We ran r²SCAN on Sc5GeS4 (I4/m) and found that its S 3p PDOS per atom integrated over occupied states is 4.8 and its barycentre of the filled part of the S 3p band referenced to the Fermi energy is -5.45 eV.
We ran r²SCAN on hexagonal Sc2Mg3Al3 (P-6m2, hexagonal) and found that its Sc 3d PDOS per atom integrated over occupied states is 2.2, its barycentre of the filled part of the Sc 3d band referenced to the Fermi energy is -1.45 eV, its Al 3p PDOS per atom integrated over occupied states is 2.7 and its barycentre of the filled part of the Al 3p band referenced to the Fermi energy is -2.79 eV.
When Ti4MnBi2 (I4/mcm) is calculated with r²SCAN, the Bi 6p PDOS per atom integrated over occupied states is 3.8 and the barycentre of the filled part of the Bi 6p band referenced to the Fermi energy is -3.09 eV.
We ran r²SCAN on tetragonal LaAuN (P4/nmm, tetragonal) and found that its La 5d PDOS per atom integrated over occupied states is 1.6, its barycentre of the filled part of the La 5d band referenced to the Fermi energy is -2.35 eV, its La 4f PDOS per atom integrated over occupied states is 0.2, its barycentre of the filled part of the La 4f band referenced to the Fermi energy is -1.56 eV, its Au 5d PDOS per atom integrated over occupied states is 9.6 and its barycentre of the filled part of the Au 5d band referenced to the Fermi energy is -3.90 eV.
We ran r2SCAN+rVV10 on monoclinic LaY3Te6 (P2_1/m, monoclinic) and found that its La 5d PDOS per atom integrated over occupied states is 1.9, its La 4f PDOS per atom integrated over occupied states is 0.2, its lanthanum 4f band centre (filled states only, valence band top at zero) is -1.71 eV, its Y 4d PDOS per atom integrated over occupied states is 1.8, its Te 5s PDOS per atom integrated over occupied states is 1.7 and its tellurium 5s band centre (filled states only, valence band top at zero) is -10.78 eV.
We ran r²SCAN on Mg4Pt7Si6 (Im-3m) and found that its Pt 5d PDOS per atom integrated over occupied states is 9.0, its barycentre of the filled part of the Pt 5d band referenced to the Fermi energy is -4.96 eV, its Si 3p PDOS per atom integrated over occupied states is 3.1 and its barycentre of the filled part of the Si 3p band referenced to the Fermi energy is -4.86 eV.
We ran r²SCAN on Ca2Au7Zn2 (C2/m) and found that its Au 5d PDOS per atom integrated over occupied states is 9.8, its barycentre of the filled part of the Au 5d band referenced to the Fermi energy is -4.64 eV, its Zn 3d PDOS per atom integrated over occupied states is 10 and its barycentre of the filled part of the Zn 3d band referenced to the Fermi energy is -7.58 eV.
When hexagonal Co2TaGa (P6_3/mmc, hexagonal) is calculated with r²SCAN, the Co 3d PDOS per atom integrated over occupied states is 7.8, the barycentre of the filled part of the Co 3d band referenced to the Fermi energy is -2.46 eV, the Ta 5d PDOS per atom integrated over occupied states is 4.0, the barycentre of the filled part of the Ta 5d band referenced to the Fermi energy is -2.68 eV, the Ga 4s PDOS per atom integrated over occupied states is 1.2 and the barycentre of the filled part of the Ga 4s band referenced to the Fermi energy is -7.48 eV.
We ran r²SCAN on Zr5Ru6Sn (Immm) and found that its Zr 4d PDOS per atom integrated over occupied states is 2.9, its barycentre of the filled part of the Zr 4d band referenced to the Fermi energy is -3.06 eV, its Ru 4d PDOS per atom integrated over occupied states is 7.4, its barycentre of the filled part of the Ru 4d band referenced to the Fermi energy is -2.79 eV, its Sn 5s PDOS per atom integrated over occupied states is 1.3 and its barycentre of the filled part of the Sn 5s band referenced to the Fermi energy is -8.88 eV.
When orthorhombic BiAs3 (Pmm2, orthorhombic) is calculated with r2SCAN+rVV10, the As 4p PDOS per atom integrated over occupied states is 3.3 and the barycentre of the filled part of the As 4p band referenced to the Fermi energy is -3.35 eV.
When tetragonal Ac2Sc2Ge2C (I4/mmm, tetragonal) is calculated with r²SCAN, the Ge 4p PDOS per atom integrated over occupied states is 3.2, the barycentre of the filled part of the Ge 4p band referenced to the Fermi energy is -1.87 eV, the C 2p PDOS per atom integrated over occupied states is 3.4 and the barycentre of the filled part of the C 2p band referenced to the Fermi energy is -2.25 eV.
We ran r2SCAN+rVV10 on 2H-molybdenum(IV) sulfide and found that its Mo 4d PDOS per atom integrated over occupied states is 5.1, its molybdenum 4d band centre (filled states only, valence band top at zero) is -3.69 eV, its S 3p PDOS per atom integrated over occupied states is 4.3 and its sulfur 3p band centre (filled states only, valence band top at zero) is -3.93 eV.